Simulation summary

When β-Cs2SO4 is calculated with PBE, the volume of the unit cell (28 atoms) is 602.0 Å³ and the volume per atom is 21.50 Å³. When CuLaOS (P4/nmm, tetragonal) is calculated with vdW-DF2, the unit cell volume is 149.0 Å³, the number of formula units Z is 2 and the volume per atom is 18.63 Å³. When BeSi2C2 (P3m1, trigonal) is calculated with r2SCAN, the unit cell volume (Z = 1) is 52.15 Å³. We ran r2SCAN on Ga4PAs3 (R3m, rhombohedral) and found that its unit cell volume (hexagonal axes) is 530.3 Å³, its number of formula units Z is 3 and its volume per atom is 22.09 Å³. When NaZn3AlS5 (P212121) is calculated with r2SCAN+rVV10, the conventional cell volume (40 atoms) is 782.0 Å³. We ran r2SCAN on IrLa (Cmcm, orthorhombic) and found that its unit-cell volume (Z = 4) is 191.9 Å³. We ran r2SCAN on Sn2Ca4N (I41/amd, tetragonal) and found that its volume of the unit cell is 687.4 Å³ and its number of atoms in the cell is 28. We ran r2SCAN+rVV10 on BiMgNa (Pnma, orthorhombic) and found that its cell volume (12 atoms) is 330.5 Å³ and its volume per atom is 27.54 Å³.